{"compound": "cubic TaAu3Se4", "space_group": "No. 215", "method": "r2SCAN+rVV10", "total magnetic moment per formula unit [μ_B]": 0.00}
{"compound": "monoclinic PaYNa2Te4", "space_group": "No. 10", "method": "r2SCAN+rVV10", "total spin moment [μB per formula unit]": 0.00}
{"compound": "tetragonal AuNiKF6", "space_group": "No. 119", "method": "r2SCAN+U", "magnetic moment [μB/formula unit]": 0.00}
{"compound": "tetragonal Zn4Th2Pr3Ca3", "space_group": "No. 123", "method": "r²SCAN", "remark": "4f moments left out", "net magnetic moment [μB per formula unit]": 0.00}
{"compound": "BaEu2Ir4Ge16", "space_group": "I4/mmm", "method": "PBE+U", "remark": "another spin order may be lower", "magnetic moment [μB per formula unit]": 13.89}
{"compound": "triclinic Fe4Re4Hf2CdMg", "space_group": "No. 1", "method": "r²SCAN", "remark": "another spin order may be lower", "magnetic moment per formula unit [μB]": 7.47}
{"compound": "2H-VTe2", "space_group": "P63/mmc", "method": "r2SCAN+rVV10+SOC", "remark": "other calculations of this phase find no net moment", "magnetic moment [μB per formula unit]": 1.01}
{"compound": "orthorhombic TaZrC", "space_group": "No. 62", "method": "r²SCAN", "total magnetic moment [μB/formula unit]": 0.00}
{"compound": "tetragonal Mn2ScLiO4", "space_group": "No. 123", "method": "GGA-PBE", "remark": "not the ground state", "total spin moment per formula unit [μB]": 6.39}
{"compound": "orthorhombic OsWSi", "space_group": "No. 62", "method": "r²SCAN", "total magnetic moment [μB per formula unit]": 0.00}
{"compound": "CdI3", "space_group": "Pmmn", "method": "r2SCAN+rVV10", "total moment μ_tot [μB per formula unit]": 0.00}
{"compound": "tetragonal In2SiPo", "space_group": "No. 122", "method": "HSE06+D3", "total spin moment [μB per formula unit]": 0.00}
{"compound": "rhombohedral BaTiB2O6", "space_group": "No. 167", "method": "r2SCAN+rVV10", "net magnetic moment [μB/formula unit]": 0.00}
{"compound": "orthorhombic In4CoSr", "space_group": "No. 51", "method": "r²SCAN", "magnetic moment [μB/formula unit]": 0.00}
{"compound": "monoclinic Y6Se11", "space_group": "No. 6", "method": "r²SCAN", "total magnetic moment per formula unit [μ_B]": 0.00}
{"compound": "L12 FeNi3", "method": "GGA-PBE", "total magnetic moment per formula unit [μB]": 4.74}
{"compound": "trigonal Th3Ba2Ge4", "space_group": "No. 164", "method": "r²SCAN", "net moment [μB/formula unit]": 0.00}
{"compound": "Na6Ba2SrTe6", "space_group": "R-3", "method": "r2SCAN+rVV10", "magnetic moment [μB/formula unit]": 0.00}
{"compound": "orthorhombic Nb2BaO6", "space_group": "No. 51", "method": "r²SCAN", "total magnetic moment per formula unit [μ_B]": 0.00}
{"compound": "PdNi12Ag3", "space_group": "P4/mmm", "method": "r²SCAN", "remark": "another spin order may be lower", "magnetic moment [μB/formula unit]": 8.05}
{"compound": "monoclinic PtTaTe3", "space_group": "No. 14", "method": "r2SCAN+rVV10", "magnetic moment per formula unit [μB]": 0.00}
{"compound": "trigonal Ga3Ba3Si2AsO14", "space_group": "No. 150", "method": "r²SCAN", "magnetic moment [μB per formula unit]": 0.00}
{"compound": "hexagonal Zr3TlSe4", "space_group": "No. 187", "method": "GGA-PBEsol", "magnetic moment [μB/formula unit]": 0.00}
{"compound": "monoclinic PaFeBiO5", "space_group": "No. 15", "method": "r2SCAN+U", "total spin moment per formula unit [μB]": 0.00}